First-principles data

Compound & Symmetry & Method & Remark & Result \\
\hline
NaCo(CO3)2 & P-3 & r2SCAN & - & volume of the unit cell (Z = 1) 104.7 Å³ \\
alpha-As2Se3 & - & LDA & doubtful: it relaxed to a cell whose proportions differ from the given one's by over 8% & volume of the unit cell 459.5 Å³; number of atoms in the cell 20 \\
La2Sc4In3Ga3 & I4/mmm & r2SCAN+SOC & - & volume of the unit cell 555.7 Å³; number of formula units Z 2; volume per atom 23.15 Å³ \\
AgAuCd2 & Fm-3m & r2SCAN & - & volume of the unit cell (Z = 4) 299.5 Å³ \\
Hf2MnIn & P4/mmm & PET-OMat-S (machine-learned potential) & - & volume of the unit cell 75.63 Å³; number of formula units Z 1 \\
Pt5PdCo2Ni4 & Imm2 & EAM (force field) & - & volume of the unit cell 305.8 Å³; number of formula units Z 2 \\
La2Se3 & I-42d & r2SCAN+rVV10 & - & volume of the unit cell (Z = 16) 2227 Å³ \\
LaNiSi & Fdd2 & r2SCAN+rVV10 & - & volume of the unit cell (24 atoms) 485.3 Å³; volume per atom 20.22 Å³ \\
Tl3Bi3ZrSe8 & R-3m & r2SCAN+rVV10 & - & volume of the unit cell (hexagonal axes) 1365 Å³; number of formula units Z 3 \\
NiPtSn2 & P-3m1 & r2SCAN & - & volume of the unit cell 74.47 Å³; number of formula units Z 1 \\
GaAlBAs3 & Pm & PET-OMat-S (machine-learned potential) & - & volume of the unit cell (12 atoms) 240.9 Å³; volume per atom 20.08 Å³ \\
Ca2Mg2AgAu3Zn2 & C2 & r2SCAN & - & volume of the unit cell 418.0 Å³; number of atoms in the cell 20 \\
C2H8N6NiS2 & P2_1/c & rVV10 & - & volume of the unit cell 378.5 Å³; number of atoms in the cell 38 \\
Pb3Sn2Se2Te3 & C2/m & PET-OMAD-S (machine-learned potential) & - & volume of the unit cell 608.4 Å³; number of atoms in the cell 20; volume per atom 30.42 Å³ \\
V4NiGaC2 & P-6m2 & LDA & - & volume of the unit cell 86.66 Å³; number of atoms in the cell 8 \\
ZrRuN2 & R-3m & PW91 & - & volume of the unit cell (hexagonal axes) 129.3 Å³; number of atoms in the cell 12; volume per atom 10.77 Å³ \\
MnPd2Sn & Fm-3m & r2SCAN & - & volume of the unit cell (16 atoms) 261.0 Å³ \\
kawazulite (Bi2SeTe2) & - & r2SCAN+D3(BJ) & - & volume of the unit cell (hexagonal axes, Z = 3) 494.0 Å³ \\
NiBi2 & C2/m & PBE & - & volume of the unit cell (Z = 4) 292.9 Å³ \\
Co2NiIr3 & Cmmm & r2SCAN & - & volume of the unit cell (Z = 4) 301.9 Å³; volume per atom 12.58 Å³ \\
LiInP & P-3m1 & HSE06 & - & volume of the unit cell 125.3 Å³; number of atoms in the cell 6 \\
In2Al3Sb4As & R3m & HSE06 & - & volume of the unit cell (hexagonal axes) 907.0 Å³; number of formula units Z 3; volume per atom 30.23 Å³ \\
GaB2N3 & P3m1 & MACE-MPA-0 (machine-learned potential) & - & volume of the unit cell (12 atoms) 91.00 Å³ \\
YAuSi & P-62m & OFR2 & - & volume of the unit cell (9 atoms) 172.7 Å³; volume per atom 19.19 Å³ \\
CaPt3Ga2 & P6/mmm & HSE12+SOC & - & volume of the unit cell (6 atoms) 106.3 Å³ \\
In3NP2 & Immm & PBE & - & volume of the unit cell 221.7 Å³; number of atoms in the cell 12 \\
PuF4 & I41/amd & r2SCAN & - & volume of the unit cell (20 atoms) 308.4 Å³ \\
ZrTiNb2Si2 & P4mm & r2SCAN-L & - & volume of the unit cell (6 atoms) 104.4 Å³ \\
B5PAs3Sb & R3m & HSE06 & - & volume of the unit cell (hexagonal axes, Z = 3) 420.3 Å³; volume per atom 14.01 Å³ \\
RuPt3 & Pm-3m & PET-OMAD-S (machine-learned potential) & - & volume of the unit cell (4 atoms) 58.23 Å³ \\
AgTaS3 & Cmcm & r2SCAN & - & volume of the unit cell (Z = 4) 372.6 Å³ \\
monoclinic double perovskite Sr2CaMoO6 & - & r2SCAN & - & volume of the unit cell (20 atoms) 276.0 Å³ \\